DFT results

| compound | space group | case | method | result |
|---|---|---|---|---|
| Cr1 Ra1 S2 | P4/nmm | biaxially strained by +4.5% in the (001) plane | PBEsol | density of states within about 0.2 eV of the Fermi level 0.222 states/eV per atom; spin polarisation near the Fermi level 94.28 %; largest spin moment on one atom 3.474 μB; magnetocrystalline anisotropy (positive for an easy axis) 0.072 meV/atom; magnetocrystalline anisotropy per volume (positive for an easy axis) 0.447 MJ/m³; orbital moment of the most magnetic element -0.026 μB |
| Cu1 La1 P2 | I-4m2 | constrained to the YCuP2 lattice | PBEsol+SOC | density of states within about 0.2 eV of the Fermi level 0.231 states/eV per atom |
| Gd1 O1 Se2 Te1 | P4/nmm | - | PBEsol | density of states within about 0.2 eV of the Fermi level 0.145 states/eV per atom; spin polarisation near the Fermi level -1.08 %; largest spin moment on one atom 6.783 μB |
| Cu1 F6 Pt1 | R-3 | uniaxial strain ε = -1% along [0001] | r2SCAN | density of states within about 0.2 eV of the Fermi level 0.648 states/eV per atom; spin polarisation near the Fermi level -100 %; largest spin moment on one atom 0.794 μB; energy relative to the unstrained cell 0.218 meV/atom; uniaxial stress, positive in tension -0.546 GPa |
| C2 Nb2 Si1 Ta2 | R3m | biaxially strained by -1.2% in the (0001) plane | vdW-DF2 | density of states within about 0.2 eV of the Fermi level 0.643 states/eV per atom |
| N5 Ta4 | I4/m | uniaxial strain ε = -4.5% along [100] | LAK | density of states within about 0.2 eV of the Fermi level 0.147 states/eV per atom |
| Nb5 Pt2 Ta3 | Amm2 | +1.2% shear, axes [010] and [100] | LDA | density of states within about 0.2 eV of the Fermi level 1.087 states/eV per atom |
| Cd3 Pb2 Se1 Te4 | I4mm | P = 6 GPa | PBEsol | density of states within about 0.2 eV of the Fermi level 0.196 states/eV per atom |
| HfPt2Au | P4/mmm | (110) surface, 9.7 Å film | HSE06 | density of states within about 0.2 eV of the Fermi level 0.327 states/eV per atom |
| Co1 Ge1 Ir1 Mn1 | F-43m | P = 6 GPa | SCAN | density of states within about 0.2 eV of the Fermi level 0.243 states/eV per atom; mean Fermi velocity 6.020 10⁵ m/s; spin polarisation near the Fermi level 93.68 %; largest spin moment on one atom 3.445 μB |
| Hg1 Ni7 | Fm-3m | - | PBEsol+SOC | density of states within about 0.2 eV of the Fermi level 1.453 states/eV per atom; largest spin moment on one atom 0.542 μB; largest orbital moment on one atom, in size 0.052 μB |
| Mo1 Nb1 W1 | Cmme | P = 16 GPa | r2SCAN | density of states within about 0.2 eV of the Fermi level 0.449 states/eV per atom; enthalpy relative to the C2/m structure 10.05 meV/atom |
| Cr4 Hf1 Zn3 | P4/mmm | constrained to the HfCr4Al3 lattice | r2SCAN | density of states within about 0.2 eV of the Fermi level 0.526 states/eV per atom; spin polarisation near the Fermi level -37.48 %; shear modulus (Hill average) 68.32 GPa; Young's modulus (Hill average) 171.7 GPa; elastic constant C11 179.4 GPa; elastic constant C12 83.78 GPa |
| Co1 Pd1 Pt2 Si4 | Pm | - | LAK | density of states within about 0.2 eV of the Fermi level 0.252 states/eV per atom |
| 1T-TiTe2 | P-3m1 | +1.5% uniaxial strain along [1-100], other dimensions held | rVV10 | density of states within about 0.2 eV of the Fermi level 0.529 states/eV per atom; mean Fermi velocity 3.542 10⁵ m/s; energy relative to the unstrained cell 1.366 meV/atom; uniaxial stress, positive in tension 1.085 GPa |
| Cr3B4 | Immm | - | LDA | density of states within about 0.2 eV of the Fermi level 0.655 states/eV per atom |
| Al3 Hf2 Ti2 | P6/mmm | uniaxial strain ε = +3% along [1-100] | PBEsol | density of states within about 0.2 eV of the Fermi level 0.519 states/eV per atom; energy relative to the unstrained cell 9.851 meV/atom; uniaxial stress, positive in tension 6.085 GPa |
| Zr2BiN | P63/mmc | - | SCAN | density of states within about 0.2 eV of the Fermi level 0.442 states/eV per atom |
| Cu1 Nb1 Ta1 W1 | P4mm | - | optB88-vdW | density of states within about 0.2 eV of the Fermi level 0.882 states/eV per atom; mean Fermi velocity 3.189 10⁵ m/s |
| Co1 Cu1 Ni2 Sn4 | P3m1 | +1.12% shear, axes [0001] and [11-20] | LDA | density of states within about 0.2 eV of the Fermi level 0.575 states/eV per atom; energy relative to the unstrained cell 0.586 meV/atom; shear stress 1.021 GPa |
| Ge3Pb3C4 | R3m | - | PBEsol | density of states within about 0.2 eV of the Fermi level 0.315 states/eV per atom |
| C2 Pb2 Ti1 Zr3 | P3m1 | - | HISS+SOC | density of states within about 0.2 eV of the Fermi level 0.346 states/eV per atom |
| Ag3 Au2 | R-3m | - | SCAN | density of states within about 0.2 eV of the Fermi level 0.265 states/eV per atom |
| Mo2ReS5Te | Cm | sheet, 2 layers | vdW-DF-C09 | density of states within about 0.2 eV of the Fermi level 0.419 states/eV per atom |